Calculated properties

compound & space group & system & method & result \\
\hline
h-Al₂Ti & - & point defect As_{Al} (site 3 of 3), 1 of 24 replaced & DFT (PBEsol) & density of states within about 0.4 eV of the Fermi energy 0.484 states/eV per atom \\
ScZrRh6 & P4/mmm & - & N12 & density of states within about 0.4 eV of the Fermi energy 0.964 states/eV per atom \\
Ga₂Ni₃Ba & P-1, #2 & point defect Rb_{Ba}, 1 of 4 replaced & rev-vdW-DF2 & density of states within about 0.4 eV of the Fermi energy 0.701 states/eV per atom \\
Mg2PdAuAl & C2/c & - & DFT (PBEsol) & density of states within about 0.4 eV of the Fermi energy 0.345 states/eV per atom; Voigt–Reuss–Hill shear modulus 36.41 GPa; VRH-averaged elastic modulus E 96.40 GPa; Γ-point frequency of the computational cell's topmost phonon branch 381.8 cm^-1; Poisson's ratio from the Hill-averaged bulk and shear moduli 0.324; longitudinal acoustic velocity (polycrystalline average) 4.453 km/s \\
epsilon-Co₃N & - & point defect As_{N}, doped with 25% arsenic & optB86b-vdW & density of states within about 0.4 eV of the Fermi energy 1.294 states/eV per atom; DOS spin polarization near E_F -42.82 %; total spin magnetic moment of the cell 10.22 μ_B; maximum atom-resolved spin moment 1.238 μ_B \\
RhLa₂CaS₄O₂ & P-1, #2 & - & DFT (PBEsol) & density of states within about 0.4 eV of the Fermi energy 0.370 states/eV per atom; Γ-point frequency of the computational cell's topmost phonon branch 490.9 cm^-1 \\
H-phase AlTi₂C & - & - & BEEF-vdW & density of states within about 0.4 eV of the Fermi energy 0.410 states/eV per atom \\
LaPdIn2 & Cmcm & - & SCAN & density of states within about 0.4 eV of the Fermi energy 0.536 states/eV per atom \\
Al₃CuRh₄ & Pmmm, #47 & - & DFT (r2SCAN) & density of states within about 0.4 eV of the Fermi energy 0.384 states/eV per atom \\
ScYMg₁₄ & P4/mmm, #123 & point defect In_{Mg} (next to 8 Mg), doped with 3.57% indium & DFT (PBEsol) & density of states within about 0.4 eV of the Fermi energy 0.536 states/eV per atom \\
Al₅RhNi₄ & P4/mmm, #123 & - & BEEF-vdW & density of states within about 0.4 eV of the Fermi energy 0.412 states/eV per atom \\
L12 Pt3Sn & Pm-3m & - & DFT (r2SCAN) & density of states within about 0.4 eV of the Fermi energy 0.323 states/eV per atom \\
In₄La₃Ge & I4/mcm, #140 & point defect Si_{Ge}, 1 of 4 replaced & hybrid DFT (HSE06) & density of states within about 0.4 eV of the Fermi energy 0.506 states/eV per atom \\
V₃Ti & Fm-3m, #225 & neutral vanadium-on-titanium antisite, 32-atom supercell & MGGAC & density of states within about 0.4 eV of the Fermi energy 1.674 states/eV per atom \\
Nb₄Ta₃N₇ & Amm2, #38 & point defect C_{N} (site 1 of 7), doped with 7.14% carbon & hybrid DFT (HSE06) & density of states within about 0.4 eV of the Fermi energy 0.161 states/eV per atom \\
Cu₆LaSi₂ & P4/mmm, #123 & point defect Sb_{Si}, doped with 12.5% antimony & r²SCAN+SOC & density of states within about 0.4 eV of the Fermi energy 0.353 states/eV per atom \\